Calculated properties

We ran PBEsol on neutral V_Cl (4-fold site) in Gd2NCl3 in Pbcn, no. 60 (24-atom cell) and found that its net spin magnetisation per cell is 55 μ_B and its maximum spin magnetic moment on a single atom is 6.783 μ_B. We ran PBEsol on a neutral P vacancy (site 3 of 4) in InAl3P4 in Pc (32-atom cell) (remark: doubtful: the moment doesn't fit the electron count, so bands are partly filled on this k-mesh) and found that its net spin magnetisation per cell is 0.549 μ_B and its maximum spin magnetic moment on a single atom is 0.051 μ_B. When Co substituting for Pb in α-PbO2 in Pbcn (1 in 8) is calculated with PBEsol (remark: doubtful: the moment doesn't fit the electron count, so bands are partly filled on this k-mesh), the net spin magnetisation per cell is 1.194 μ_B and the maximum spin magnetic moment on a single atom is 0.754 μ_B. We ran HLE16 on Mo substituting for Al in chalcopyrite AgAlS2 in I-42d (1 in 10) and found that its net spin magnetisation per cell is 0.999 μ_B and its maximum spin magnetic moment on a single atom is 0.966 μ_B.